compound; symmetry; method; result
KAlRu₂O₆; Imm2; MACE-MPA-0 (machine-learned potential); volume of the unit cell (Z = 2) 223.0 Å³
Sn₃SeTe₂; P3̄m1; DFT-PBEsol; "volume of the unit cell 176.5 Å³; number of formula units Z 1; volume per atom 29.41 Å³"